crystal  space group  case  theory  remark  result
Se4SnTe4W3  Pmm2, no. 25  -  TM  -  electronic DOS in a window of about ±0.4 eV centered on the Fermi energy 0.289 states/eV per atom
N4Nb2VZr  P2/m, no. 10  ferromagnetic  DFT-PBEsol  -  electronic DOS in a window of about ±0.4 eV centered on the Fermi energy 0.570 states/eV per atom; DOS spin polarization near E_F 15.56 %; highest spin moment of any atom 0.603 μB
AlCuPt2  P4/mmm, no. 123  -  DFT-PBEsol  -  electronic DOS in a window of about ±0.4 eV centered on the Fermi energy 0.213 states/eV per atom
CrB-type ScSi  -  substitutional Pb impurity at the Sc site, 1/14 substitution  HISS  -  electronic DOS in a window of about ±0.4 eV centered on the Fermi energy 0.372 states/eV per atom
tetragonal rutile O2V  -  substitutional Cd impurity at the vanadium site, 1/8 substitution  hybrid DFT (HSE06)  doubtful: the average over energy may be far from the value at the Fermi level itself, and can even change the other way  electronic DOS in a window of about ±0.4 eV centered on the Fermi energy 0.043 states/eV per atom
HfSc2Zn6  P6/mmm, no. 191  neutral Sc-on-Zn antisite, 27 atoms per supercell  hybrid DFT (HSE06)  -  electronic DOS in a window of about ±0.4 eV centered on the Fermi energy 0.438 states/eV per atom
ClO3RbRe  P2_1/m, no. 11  -  revTPSS  -  electronic DOS in a window of about ±0.4 eV centered on the Fermi energy 0.253 states/eV per atom; DOS spin polarization near E_F -22.03 %; highest spin moment of any atom 0.364 μB
C2InMo3  P6_3/mmc, no. 194  -  DFT (r2SCAN)  -  electronic DOS in a window of about ±0.4 eV centered on the Fermi energy 0.668 states/eV per atom
MgNi2  Pnma  on the lattice of MgPd2  DFT (r2SCAN)  -  electronic DOS in a window of about ±0.4 eV centered on the Fermi energy 0.965 states/eV per atom; DOS spin polarization near E_F -54.42 %; highest spin moment of any atom 0.632 μB
Sb2SnSr2  P4/mbm, no. 127  neutral interstitial H atom, 30 atoms per supercell  DFT-PBEsol  -  electronic DOS in a window of about ±0.4 eV centered on the Fermi energy 0.474 states/eV per atom
CoFe2NiP4Pd4  I-42m, no. 121  -  WC  -  electronic DOS in a window of about ±0.4 eV centered on the Fermi energy 0.394 states/eV per atom
B3CoW3  Cmcm, no. 63  -  hybrid DFT (HSE06)  -  electronic DOS in a window of about ±0.4 eV centered on the Fermi energy 0.310 states/eV per atom
Zr2Nb  P4/nmm  neutral Zr vacancy (13-fold site), 24-atom cell  SG4  -  electronic DOS in a window of about ±0.4 eV centered on the Fermi energy 1.446 states/eV per atom
Mn6ScSn6  P6/mmm, no. 191  substitutional Ge impurity at the Sn site (site 3 of 3), 1/18 substitution  DFT-PBEsol  doubtful: the average over energy may be far from the value at the Fermi level itself, and can even change the other way  electronic DOS in a window of about ±0.4 eV centered on the Fermi energy 0.588 states/eV per atom; DOS spin polarization near E_F -5.96 %
Co3GaZr4  P4/mmm, no. 123  -  DFT (LDA)  -  electronic DOS in a window of about ±0.4 eV centered on the Fermi energy 1.028 states/eV per atom; highest spin moment of any atom 0.000 μB
CoCu2Sc3  Cmmm, no. 65  substitutional W impurity at the Sc site (8-fold site), with 8.33% tungsten  HSE12  -  electronic DOS in a window of about ±0.4 eV centered on the Fermi energy 0.472 states/eV per atom; DOS spin polarization near E_F 5.22 %; net spin magnetic moment per cell 1.796 μB; highest spin moment of any atom 1.715 μB
B12Pu  Fm-3m, no. 225  -  HSE12s  -  electronic DOS in a window of about ±0.4 eV centered on the Fermi energy 0.109 states/eV per atom; DOS spin polarization near E_F 21.15 %; highest spin moment of any atom 4.239 μB
MoS4V  -  neutral vacant S site (next to 1 Mo and 2 V) in a sheet, 36 atoms per supercell  r²SCAN+SOC  -  electronic DOS in a window of about ±0.4 eV centered on the Fermi energy 0.391 states/eV per atom
FePt3  P4/mmm, no. 123  substitutional Hf impurity at the Fe site, 1/8 substitution  MVS  -  electronic DOS in a window of about ±0.4 eV centered on the Fermi energy 0.649 states/eV per atom; DOS spin polarization near E_F -10.40 %; net spin magnetic moment per cell 9.04 μB; highest spin moment of any atom 3.603 μB
MoPtRuW  Pmmm, no. 47  -  DFT (r2SCAN)  -  electronic DOS in a window of about ±0.4 eV centered on the Fermi energy 0.566 states/eV per atom
ReB2  P63/mmc  -  DFT (LDA)  -  electronic DOS in a window of about ±0.4 eV centered on the Fermi energy 0.368 states/eV per atom
NbV10W  C2/m, no. 12  C2/m ordering  BEEF-vdW  -  electronic DOS in a window of about ±0.4 eV centered on the Fermi energy 1.534 states/eV per atom
Fe3Ni8Pt  P2/m, no. 10  neutral vacant Ni site (site 5 of 5), 24 atoms per supercell  DFT-PBEsol  -  electronic DOS in a window of about ±0.4 eV centered on the Fermi energy 0.876 states/eV per atom; DOS spin polarization near E_F -53.69 %; net spin magnetic moment per cell 27.77 μB; highest spin moment of any atom 2.965 μB
Ti5Si4  P41212  Ga substituting for Si (site 2 of 2), 1 in 16  hybrid DFT (HSE06)  -  electronic DOS in a window of about ±0.4 eV centered on the Fermi energy 0.455 states/eV per atom
Ta3TiV8  P3m1, no. 156  neutral vacant Ta site (next to 1 Ta, 3 Ti and 12 V), 36 atoms per supercell  hybrid DFT (HSE06)  -  electronic DOS in a window of about ±0.4 eV centered on the Fermi energy 0.763 states/eV per atom
PRh6Sn3Sr  P-6m2, no. 187  -  DFT (r2SCAN)  -  electronic DOS in a window of about ±0.4 eV centered on the Fermi energy 0.428 states/eV per atom
BBaRh  P4/nmm, no. 129  substitutional Ag impurity at the Rh site, 1/8 substitution  SOGGA11  -  electronic DOS in a window of about ±0.4 eV centered on the Fermi energy 0.660 states/eV per atom
NbSe2Te2W  P3m1, no. 156  -  DFT-PBEsol  -  electronic DOS in a window of about ±0.4 eV centered on the Fermi energy 0.476 states/eV per atom
Cs2Lu2Bi2S  I4/mmm  neutral Bi vacancy, 35-atom cell  r²SCAN+SOC  -  electronic DOS in a window of about ±0.4 eV centered on the Fermi energy 0.166 states/eV per atom
ordered W0.5Mo0.5Ni  P4/mmm, no. 123  substitutional Zr impurity at the W site, 1/8 substitution  hybrid DFT (HSE06)  -  electronic DOS in a window of about ±0.4 eV centered on the Fermi energy 0.627 states/eV per atom
CrFeCoRu  I-4m2  1 + 1 superlattice  DFT-PBEsol  doubtful  electronic DOS in a window of about ±0.4 eV centered on the Fermi energy 1.225 states/eV per atom; DOS spin polarization near E_F -0.31 %; highest spin moment of any atom 1.532 μB
ordered Ta0.75Nb0.25AsO  P1, no. 1  -  DFT (r2SCAN)  -  electronic DOS in a window of about ±0.4 eV centered on the Fermi energy 0.336 states/eV per atom